According to r²SCAN+rVV10, HfVSe<sub>3</sub>Te (P3m1) (at the lattice parameters of HfTaSe<sub>3</sub>Te) has a calculated bandgap energy of 0.00 eV.